Simulation summary

Task: estimate the r²SCAN+rVV10 result for PuI$_{2}$ (P6$_{3}$mc).
Answer: layer net moment 6 μB per formula unit, layer thickness between outermost nuclei 3.98 Å, layer strain when freed 0.2 %, layer spacing in the crystal 7.38 Å and shortest contact between layers 4.20 Å

Q: What does r²SCAN+rVV10 give for CrTeSe$_{4}$ (P2/m)?
A: The layer net moment is 2.1 μB per formula unit, the layer thickness between outermost nuclei is 3.10 Å, the layer spacing in the crystal is 5.85 Å and the shortest contact between layers is 3.46 Å.